DFT results

Al$_{5}$As$_{3}$Se$_{3}$ [Pmm2, #25] / a model fitted to full electron-phonon transport (PBEsol, on bands fitted to HSE06's, with spin-orbit coupling) / maximum p-type power factor (direction-averaged, from a model fitted to full matrix elements) 2.5 μW/(cm K²)
Y3Ga4Si2 [C2/m] / r2SCAN / ρλ product along the least favorable axis 30.0 ×10⁻¹⁶ Ω m²
a-Si$_{0.9}$P$_{0.1}$O$_{2.05}$ deposited on GaN / r2SCAN (remark: a learned potential made the glass) / insulator mass density ρ 2.26 g/cc / ε$_{inf}$ (insulator) 2.15
MgSnN$_{2}$ [I$\bar{4}$2d, #122] / r2SCAN / highest polar LO phonon frequency 707 cm⁻¹
MnAsO$_{4}$·H$_{2}$O [C2/c, #15] / r²SCAN+U (remark: without LO-TO splitting) / ω$_{max}$(Γ) 3271 cm⁻¹
LaYCu2As4 [P4mm] / r2SCAN / wavelength at the reflectance minimum 480 nm / reflectance at the dip minimum 39 %
β-AgI [P63mc] / r²SCAN+rVV10 and r²SCAN / α$_{e}$ 0.714 / electron polaron binding energy 11 meV / polaron-renormalized electron effective mass 0.22 mₑ / α$_{h}$ 1.45 / binding energy of the hole polaron 22 meV / h⁺ polaron eff. mass 1.2 mₑ
RbLiCdTe2 [I-4m2] / r²SCAN+rVV10 shifted to the HSE06 gap / refractive index perpendicular to the c axis at 589 nm 2.59 / refractive index n$_{c}$ at 589 nm 2.65